Task: estimate the HSE06 with spin-orbit coupling where it matters, averaged at 300 K, over all directions result for InSbTe in Pnma.
Answer: mean hole mass in HSE06 0.49 mₑ

Q: What does HSE06 with spin-orbit coupling where it matters, averaged at 300 K, over all directions give for Ca2GeTeO7 in Imma (carriers: both)?
A: The mean hole mass in HSE06 is 1.87 mₑ.

Task: estimate the HSE06 with spin-orbit coupling where it matters, averaged at 300 K, over all directions result for MgGa2SiN4 in Pmn21 (carriers: holes).
Answer: mean hole mass in HSE06 1.11 mₑ